Crystal; Space group; Theory; Remark; Adsorption energy of O by HSE06 [eV]; Adsorption energy of N by HSE06 [eV]; Adsorption energy of N less that of O by HSE06 [eV]
hexagonal GaNiHf (11-21) surface; P-62m; the study of adsorption in HSE06 (starting from r2SCAN's structures); on one of two sides that nearly tie; -2.35; -1.79; 0.564